Calculated properties

Calculations on Mo5Se7Te3 (Cm) with PBE+D3(BJ) yield a volume of the unit cell of 630.9 Å³, a number of atoms in the cell of 30 and a volume per atom of 21.03 Å³.

With PBE, we obtain for MnFeNi6 (P4/mmm) a volume of the unit cell of 89.99 Å³, a number of formula units Z of 1 and a volume per atom of 11.25 Å³.

With OFR2, we obtain for Cu2TlAlS4 (I-42m) a volume of the unit cell of 319.3 Å³ and a number of atoms in the cell of 16.

With PBEsol, we obtain for Mg5Cu2O7 (C2/m) a volume of the unit cell (Z = 2) of 260.2 Å³ and a volume per atom of 9.294 Å³.